Simulation summary

intermetallic Ti6ZnSn in Pm-3
functional: DFT (r2SCAN)
largest atomic moment: 0.55 μB
magnetisation: 0.00 T
size of the spin polarisation at Fermi level: 0.00 %
lead of parallel spins over the best other order: -10 meV per magnetic atom

intermetallic Sc7VPd40Sn8 in I4/mmm
functional: DFT (r2SCAN)
largest atomic moment: 1.60 μB
magnetisation: 0.00 T
size of the spin polarisation at Fermi level: 0.00 %
lead of parallel spins over the best other order: -14.1 meV per magnetic atom

intermetallic LiPr2Ni2 in Cmmm
functional: DFT (r2SCAN)
remark: 4f moments left out; the magnetic order is undecided
largest atomic moment: 0.03 μB
magnetisation: 0.03 T
size of the spin polarisation at Fermi level: 0.00 %

CuCoS2 (copper cobalt sulfide) in I-42d
functional: DFT (r2SCAN)
largest atomic moment: 2.06 μB
magnetisation: 0.00 T
size of the spin polarisation at Fermi level: 0.00 %
lead of parallel spins over the best other order: -36 meV per magnetic atom